| crystal | space group | functional | isochoric heat capacity CV at T = 50 K [J/(mol K)] | isochoric heat capacity CV at T = 100 K [J/(mol K)] | isochoric heat capacity CV at T = 200 K [J/(mol K)] | isochoric heat capacity CV at T = 298 K [J/(mol K)] | isochoric heat capacity CV at T = 600 K [J/(mol K)] | isochoric heat capacity CV at T = 1000 K [J/(mol K)] |
|---|---|---|---|---|---|---|---|---|
| FePtSbO6 | P-31c | r²SCAN+U | 18.0 | 56.7 | 122.4 | 162.9 | 205.2 | 216.9 |
| Ag3SnP7 | P21/m | r2SCAN meta-GGA | 72 | 138 | 211 | 241 | 265 | 271 |
| LiBiF4 | I41/a | r2SCAN meta-GGA | 29.4 | 68.4 | 113.4 | 130.8 | 144.6 | 147.6 |
| GdSF | P4/nmm | r2SCAN meta-GGA | 14.4 | 37.8 | 60.6 | 67.8 | 72.9 | 74.1 |